{"formula": "HgCd7Te8", "sg": "F-43m", "case": "lithium substitutional on mercury (Li_Hg)", "xc": "DD-RSH-CAM", "transition level above valence band (0/-1) [eV]": 0.06, "transition level below conduction band (0/-1) [eV]": 1.59}
{"formula": "tetragonal WSi2(001) on top of rhombohedral RbPrSe2(10-14)", "xc": "r2SCAN+rVV10", "shortest distance across [Å]": 2.47, "interface dipole [eV]": 1.40}
{"formula": "Rb2HgPo", "sg": "Fm-3m", "xc": "r2SCAN shifted to the HSE06 gap with spin–orbit coupling", "refractive index at long wavelengths": 2.73, "electronic permittivity": 7.48, "refractive index at 589 nm": 3.65, "onset of direct absorption at 1 per μm [eV]": 1.66, "calculated onset above band gap [eV]": 0.00, "onset of direct absorption at 10 per μm [eV]": 1.84}
{"formula": "SnSe2", "sg": "R-3m", "case": "(01-18) surface, ending in Se (out of SnSe2) over SnSe (out of SnSe2) and SnSe2", "xc": "r2SCAN+rVV10", "outer atoms move out from slab middle (Se) [Å]": -0.36}
{"formula": "Na2ZnSn2S6", "sg": "Fdd2", "xc": "RPBE", "formation energy [eV/atom]": -0.69}
{"formula": "YMoB4(100) surface", "sg": "Pbam", "case": "outermost layer B (out of YMoB), subsurface B, YMo (out of YMoB), B, B, B, B, YMoB, B, B, YMoB and B", "xc": "r²SCAN", "work function [eV]": 4.30}
{"formula": "CsPaBr6", "sg": "R-3m", "xc": "r2SCAN with spin–orbit coupling", "valence split off energy [eV]": 0.26, "valence spin splitting [meV]": 0.00, "valence spin splitting coefficient α [eV Å]": 0.00, "conduction spin splitting [meV]": 0.00, "conduction spin splitting coefficient α [eV Å]": 0.00}
{"formula": "Cs8O", "sg": "I4/m", "case": "(231) surface", "xc": "r²SCAN", "work function [eV]": 1.76}